| compound | symmetry | method | remark | result |
|---|---|---|---|---|
| Hf2Pt2InSb | I-42d | HSE06+SOC | - | undoped electrical conductivity over relaxation time at 600 K 0.00020 ×10¹⁸ per Ω m s; undoped electrical conductivity over relaxation time at 900 K 0.013 ×10¹⁸ per Ω m s |
| magnesium mercury telluride (MgHg2Te3) | #36 | r2SCAN+SOC | The undoped crystal's own electrons and holes change the coefficient by 10 μV/K or more up to 10¹⁸ per cm³ at 600 K and up to 10¹⁹ at 900 K, and the second set's often at heavier doping and lower temperature too. Those values, of which some even have their sign reversed, hang on the gap, and on giving electrons and holes the same relaxation time. r2SCAN usually makes a gap too narrow. HSE06 gives these bands a gap of 0.83 eV | intrinsic c-axis conductivity normalised by the relaxation time τ at 300 K 3.2e-05 ×10¹⁸ per Ω m s; intrinsic c-axis conductivity normalised by the relaxation time τ at 600 K 0.017 ×10¹⁸ per Ω m s; intrinsic c-axis conductivity normalised by the relaxation time τ at 900 K 0.17 ×10¹⁸ per Ω m s |
| I-WCu2S4 | - | r2SCAN+SOC | - | undoped electrical conductivity over relaxation time at 900 K 0.00056 ×10¹⁸ per Ω m s |
| Pd-Ga compound Pd3Ga7 | #229 | r2SCAN+SOC | The undoped crystal's own electrons and holes change the coefficient by 10 μV/K or more up to 10²¹ per cm³ at 300 K, up to 10²¹ at 600 K and up to 10²¹ at 900 K, and the second set's often at heavier doping and lower temperature too. Those values hang on the overlap, and on giving electrons and holes the same relaxation time. HSE06 gives these bands no gap | undoped electrical conductivity over relaxation time at 300 K 550 ×10¹⁸ per Ω m s; undoped electrical conductivity over relaxation time at 600 K 540 ×10¹⁸ per Ω m s; undoped electrical conductivity over relaxation time at 900 K 540 ×10¹⁸ per Ω m s |
| ZnGeSe2 | #156 | HSE06+SOC | - | undoped electrical conductivity over relaxation time at 900 K 0.00070 ×10¹⁸ per Ω m s |
| ordered InTe0.5Se0.5 | #187 | r2SCAN+SOC | The undoped crystal's own electrons and holes change the coefficient by 10 μV/K or more up to 10¹⁸ per cm³ at 600 K and up to 10¹⁹ at 900 K, and the second set's often at heavier doping and lower temperature too. Those values, of which some even have their sign reversed, hang on the gap, and on giving electrons and holes the same relaxation time. r2SCAN usually makes a gap too narrow. HSE06 gives these bands a gap of 0.59 eV | undoped electrical conductivity over relaxation time at 300 K 0.0014 ×10¹⁸ per Ω m s; undoped electrical conductivity over relaxation time at 600 K 0.093 ×10¹⁸ per Ω m s; undoped electrical conductivity over relaxation time at 900 K 0.45 ×10¹⁸ per Ω m s |
| SnZnAg2Te3S | #8 | r2SCAN+SOC | The undoped crystal's own electrons and holes change the coefficient by 10 μV/K or more up to 10¹⁹ per cm³ at 300 K, up to 10²⁰ at 600 K and up to 10²⁰ at 900 K, and the second set's often at heavier doping and lower temperature too. Those values, of which some even have their sign reversed, hang on the gap, and on giving electrons and holes the same relaxation time. r2SCAN usually makes a gap too narrow. HSE06 gives these bands a gap of 0.39 eV | undoped electrical conductivity over relaxation time along the best-conducting direction at 300 K 0.77 ×10¹⁸ per Ω m s; undoped electrical conductivity over relaxation time along the best-conducting direction at 600 K 2.9 ×10¹⁸ per Ω m s; undoped electrical conductivity over relaxation time along the best-conducting direction at 900 K 6.8 ×10¹⁸ per Ω m s; relaxation-time-normalized conductivity at 300 K (undoped, second-highest principal value) 0.33 ×10¹⁸ per Ω m s; relaxation-time-normalized conductivity at 600 K (undoped, second-highest principal value) 1.4 ×10¹⁸ per Ω m s; relaxation-time-normalized conductivity at 900 K (undoped, second-highest principal value) 3.6 ×10¹⁸ per Ω m s |
| thallium palladium selenide (Tl2PdSe2) | #55 | r2SCAN+SOC | The undoped crystal's own electrons and holes change the coefficient by 10 μV/K or more up to 10²⁰ per cm³ at 300 K, up to 10²⁰ at 600 K and up to 10²¹ at 900 K, and the second set's often at heavier doping and lower temperature too. Those values, of which some even have their sign reversed, hang on the overlap, and on giving electrons and holes the same relaxation time. r2SCAN can close a real gap. HSE06 gives these bands a gap of 0.11 eV | conductivity-to-relaxation-time ratio (undoped, a direction, 300 K) 11 ×10¹⁸ per Ω m s; conductivity-to-relaxation-time ratio (undoped, a direction, 600 K) 16 ×10¹⁸ per Ω m s; conductivity-to-relaxation-time ratio (undoped, a direction, 900 K) 23 ×10¹⁸ per Ω m s; intrinsic σ/τ along b at 300 K 23 ×10¹⁸ per Ω m s; intrinsic σ/τ along b at 600 K 30 ×10¹⁸ per Ω m s; intrinsic σ/τ along b at 900 K 38 ×10¹⁸ per Ω m s |
| α-PbO | P4/nmm | r2SCAN+SOC | - | conductivity-to-relaxation-time ratio (undoped, a direction, 900 K) 0.0012 ×10¹⁸ per Ω m s; intrinsic c-axis conductivity normalised by the relaxation time τ at 900 K 0.0011 ×10¹⁸ per Ω m s |
| barium strontium bismuth oxide (Ba3SrBi2O9) | #164 | r2SCAN+SOC | The undoped crystal's own electrons and holes change the coefficient by 10 μV/K or more up to 10¹⁸ per cm³ at 600 K and up to 10²⁰ at 900 K, and the second set's often at heavier doping and lower temperature too. Those values, of which some even have their sign reversed, hang on the gap, and on giving electrons and holes the same relaxation time. r2SCAN usually makes a gap too narrow | conductivity-to-relaxation-time ratio (undoped, a direction, 600 K) 0.022 ×10¹⁸ per Ω m s; conductivity-to-relaxation-time ratio (undoped, a direction, 900 K) 0.33 ×10¹⁸ per Ω m s; intrinsic c-axis conductivity normalised by the relaxation time τ at 600 K 0.016 ×10¹⁸ per Ω m s; intrinsic c-axis conductivity normalised by the relaxation time τ at 900 K 0.23 ×10¹⁸ per Ω m s |
| CdAg2GeO4 | #82 | HSE06+SOC | - | conductivity-to-relaxation-time ratio (undoped, a direction, 600 K) 0.0015 ×10¹⁸ per Ω m s; conductivity-to-relaxation-time ratio (undoped, a direction, 900 K) 0.041 ×10¹⁸ per Ω m s; intrinsic c-axis conductivity normalised by the relaxation time τ at 600 K 0.0011 ×10¹⁸ per Ω m s; intrinsic c-axis conductivity normalised by the relaxation time τ at 900 K 0.031 ×10¹⁸ per Ω m s |
| PbSe3 | P21/m | r2SCAN+SOC | The undoped crystal's own electrons and holes change the coefficient by 10 μV/K or more up to 10¹⁸ per cm³ at 300 K, up to 10¹⁹ at 600 K and up to 10²⁰ at 900 K, and the second set's often at heavier doping and lower temperature too. Those values hang on the gap, and on giving electrons and holes the same relaxation time. r2SCAN usually makes a gap too narrow. HSE06 gives these bands a gap of 0.39 eV | undoped electrical conductivity over relaxation time along the best-conducting direction at 300 K 0.040 ×10¹⁸ per Ω m s; undoped electrical conductivity over relaxation time along the best-conducting direction at 600 K 1.3 ×10¹⁸ per Ω m s; undoped electrical conductivity over relaxation time along the best-conducting direction at 900 K 5.4 ×10¹⁸ per Ω m s; relaxation-time-normalized conductivity at 300 K (undoped, second-highest principal value) 0.026 ×10¹⁸ per Ω m s; relaxation-time-normalized conductivity at 600 K (undoped, second-highest principal value) 0.84 ×10¹⁸ per Ω m s; relaxation-time-normalized conductivity at 900 K (undoped, second-highest principal value) 3.2 ×10¹⁸ per Ω m s |